Calculations on SnPt$_{2}$S$_{4}$Se$_{2}$ [P3m1] (under biaxial strain of +1.5% in the (0001) plane) with mBEEF yield a calculated direct gap E$_{g}$,dir of 1.216 eV. Calculations on Al$_{3}$Ga$_{4}$N$_{4}$P$_{3}$ [Imm2] with HSE06 hybrid DFT yield a calculated direct gap E$_{g}$,dir of 0.834 eV. With GW (G0W0@r²SCAN), we obtain for CdTiSeO$_{6}$ [P312] a calculated direct gap E$_{g}$,dir of 3.995 eV. Calculations on MgCdZn$_{4}$Se$_{6}$ [P3m1] with evGW@r²SCAN yield a calculated direct gap E$_{g}$,dir of 2.425 eV.